When orthorhombic RhSe (Cmcm) is calculated with r2SCAN+rVV10, the optical dielectric constant (real part, 633 nm) is 4.3 and the imaginary part of the dielectric function at 633 nm is 10.
When orthorhombic InZr3Hf4 (Immm) is calculated with r2SCAN meta-GGA, the optical dielectric constant (real part, 633 nm) is -3.4 and the imaginary part of the dielectric function at 633 nm is 24.
When orthorhombic Zn3CuMg (Cmcm) is calculated with r2SCAN meta-GGA, the optical dielectric constant (real part, 633 nm) is -26 and the imaginary part of the dielectric function at 633 nm is 24.
When SrAgO2 (P4/mmm) is calculated with r2SCAN meta-GGA, the optical dielectric constant (real part, 633 nm) is -0.25 and the imaginary part of the dielectric function at 633 nm is 0.76.
We ran r2SCAN meta-GGA on L12 ZnPt3 (Pm-3m) and found that its optical dielectric constant (real part, 633 nm) is -5.5 and its imaginary part of the dielectric function at 633 nm is 27.
When cubic Rh7Sc4P6 (Im-3m) is calculated with r2SCAN meta-GGA, the optical dielectric constant (real part, 633 nm) is 6.8 and the imaginary part of the dielectric function at 633 nm is 15.
We ran r2SCAN meta-GGA on monoclinic Y6C2TeSe3 (C2/m) and found that its optical dielectric constant (real part, 633 nm) is 6.9 and its imaginary part of the dielectric function at 633 nm is 4.5.
We ran r2SCAN meta-GGA on monoclinic Pt4Pd3Zr2 (C2/m) and found that its optical dielectric constant (real part, 633 nm) is 2.9 and its imaginary part of the dielectric function at 633 nm is 27.
When cubic Ni4Ag3YO12 (Im-3) is calculated with r2SCAN+U, the optical dielectric constant (real part, 633 nm) is 5.5 and the imaginary part of the dielectric function at 633 nm is 6.5.
We ran r2SCAN meta-GGA on Nb11W (Immm) and found that its optical dielectric constant (real part, 633 nm) is -3.2 and its imaginary part of the dielectric function at 633 nm is 20.
When tetragonal Al4Mg8Ba (I4/mmm) is calculated with r2SCAN meta-GGA, the optical dielectric constant (real part, 633 nm) is -23 and the imaginary part of the dielectric function at 633 nm is 24.
When orthorhombic In2Rh3Mg3 (Pmmm) is calculated with r2SCAN meta-GGA, the optical dielectric constant (real part, 633 nm) is -5.8 and the imaginary part of the dielectric function at 633 nm is 14.
When orthorhombic MoNb2Sb (Ama2) is calculated with r2SCAN meta-GGA, the optical dielectric constant (real part, 633 nm) is 5.9 and the imaginary part of the dielectric function at 633 nm is 36.
We ran r2SCAN meta-GGA on CaPdAgGe2 (I-4m2) and found that its optical dielectric constant (real part, 633 nm) is -3.7 and its imaginary part of the dielectric function at 633 nm is 9.3.
We ran r2SCAN meta-GGA on monoclinic IrTaSi (P2_1/m) and found that its optical dielectric constant (real part, 633 nm) is 13 and its imaginary part of the dielectric function at 633 nm is 26.
We ran r2SCAN meta-GGA on ScAg6Si2 (P4/mmm) and found that its optical dielectric constant (real part, 633 nm) is -4.9 and its imaginary part of the dielectric function at 633 nm is 12.